Calculated properties

With DFT (r2SCAN), we obtain for Cu4Hg2Cd5S9 (C2) a magnetic moment per formula unit of 0.00 μB.